formula, space group, method, ordinary-ray index of refraction at a wavelength of 589 nm, "n (E ∥ c, λ = 589 nm)"
gold indium sulfide (AuInS2), "I-42m, tetragonal", r2SCAN+rVV10 shifted to the HSE06 gap, 2.64, 2.63